[DFT-r2SCAN] TaV2Nb2Si10 (space group I4/mmm, No. 139): volume of the conventional unit cell = 414.1 Å³, number of atoms in the cell = 30, volume per atom = 13.80 Å³
[vdW-DF3-opt2] Na2Mg(CO3)2 (space group R-3): volume of the conventional unit cell (hexagonal axes, 33 atoms) = 344.2 Å³
[DFT-PBEsol] Li2VNbS6 (space group R-3, No. 148): volume of the conventional unit cell (hexagonal axes) = 514.7 Å³, number of formula units Z = 3, volume per atom = 17.16 Å³
[DFT-PBEsol] FeNbO4 (space group Cmmm, No. 65) (remark: not the ground state): volume of the conventional unit cell (Z = 2) = 132.2 Å³, volume per atom = 11.01 Å³
[TPSS] GaAs: volume of the conventional unit cell = 186.0 Å³, number of formula units Z = 4
[DFT-r2SCAN] AlSi2C2N (space group P3m1, No. 156): volume of the conventional unit cell (12 atoms) = 124.6 Å³
[r2SCAN+rVV10] LaIn2Bi (space group P4/mmm): volume of the conventional unit cell = 112.6 Å³, number of atoms in the cell = 4, volume per atom = 28.14 Å³
[r2SCAN+D3(BJ)] CdS (space group R-3m, No. 166): volume of the conventional unit cell (hexagonal axes, Z = 6) = 293.6 Å³
[DFT-r2SCAN] Pd5Au7 (space group C2/m): volume of the conventional unit cell = 394.0 Å³, number of atoms in the cell = 24
[DFT-r2SCAN] Co4HfNbSi4 (space group Cmmm, No. 65): volume of the conventional unit cell (Z = 2) = 258.2 Å³
[PET-OMAD-S (machine-learned potential)] Zr4TaN4 (space group I4/m): volume of the conventional unit cell (18 atoms) = 227.8 Å³, volume per atom = 12.66 Å³
[DFT-PBEsol] Sc4MnAl3 (space group P4/mmm, No. 123): volume of the conventional unit cell (Z = 1) = 143.8 Å³, volume per atom = 17.98 Å³
[r2SCAN+rVV10] HfZrTi8Mn2 (space group P-1): volume of the conventional unit cell (12 atoms) = 198.8 Å³, volume per atom = 16.57 Å³
[DFT-PBE] Hf3Ir5B2 (space group P4/mbm, No. 127): volume of the conventional unit cell = 292.6 Å³, number of atoms in the cell = 20
[DFT-PBEsol] TiNb2N3 (space group P-6m2): volume of the conventional unit cell = 61.70 Å³, number of atoms in the cell = 6
[DFT-r2SCAN] CrV2Se3 (space group P6_3/mcm, No. 193): volume of the conventional unit cell = 222.1 Å³, number of formula units Z = 2
[HISS] Zr4CuGa (space group I422): volume of the conventional unit cell (Z = 2) = 237.0 Å³, volume per atom = 19.75 Å³
[MACE-MPA-0 (machine-learned potential)] Cd6HgTe7 (space group R3m, No. 160): volume of the conventional unit cell (hexagonal axes) = 1548 Å³, number of formula units Z = 3
[r2SCAN+rVV10] AcSeBr (space group P2_1/c, No. 14): volume of the conventional unit cell = 423.4 Å³, number of atoms in the cell = 12, volume per atom = 35.28 Å³
[DFT-PBEsol] BaPtSbH (space group P3m1): volume of the conventional unit cell (4 atoms) = 88.60 Å³
[DFT-r2SCAN] K5HfO3N (space group P2_1/c, No. 14): volume of the conventional unit cell (Z = 8) = 2548 Å³
[DFT-PBE] ZrGeSi4N8 (space group I-4, No. 82): volume of the conventional unit cell (28 atoms) = 309.0 Å³
[r2SCAN+U] LaCoO3 (space group P-1): volume of the conventional unit cell = 459.2 Å³, number of formula units Z = 8
[DFT-r2SCAN] Ba3SrMg2 (space group P4mm, No. 99): volume of the conventional unit cell (6 atoms) = 293.7 Å³